We ran r²SCAN+rVV10 on GaP(110) covered by ZnGeP2(110) and found that its work of separation per unit interface area is 2.04 J/m2, its d_min across the interface is 2.33 Å and its interface dipole Δ is 0.07 eV. When Fe3SnSi (Pm) is calculated with r2SCAN, the density is 6.55 g cm⁻³, the energy relative to competing phases is 44 meV/atom, the cohesive energy of the solid is 4.51 eV per atom and the total DOS at the Fermi energy is 0.39 per eV per atom. We ran r2SCAN on the TiV2C2 (103) surface (No. 71) and found that its surface energy γ is 2.28 J/m2. We ran r²SCAN with HSE06 band edges on interstitial O in Mg3TeO6 (R-3) (in the growth that favours it most) and found that its formation energy with the Fermi level at midgap is 3.38 eV. When HgCdO2(100) covered by 1T'-MoTe2(001) is calculated with r²SCAN+rVV10 (remark: this method failed a lab check: work of separation), the work of separation per unit area is 0.497 J/m2. When Ga4AlAs5 (No. 82) ((001) plane strained biaxially by +1.5%) is calculated with MACE-MPA-0 (machine-learned potential), the strain energy per atom is 2.793 meV/atom and the mean in-plane stress σ∥ (positive = tensile) is 1.240 GPa. We ran r2SCAN on Tl2AlF5 (No. 63) and found that its εs is 19.6. We ran r2SCAN on Pd6PH2 (No. 51) and found that its formation energy per atom is -0.27 eV per atom.